DFT results

Crystal; Symmetry; Functional; Result
Lu4Nb3O12(AsO4); P-4; r2SCAN+rVV10; "volume of the conventional unit cell 279.1 Å³; number of formula units Z 1"
As4SiSnZn2; #82; r2SCAN+rVV10; "unit cell volume 368.8 Å³; number of formula units Z 2"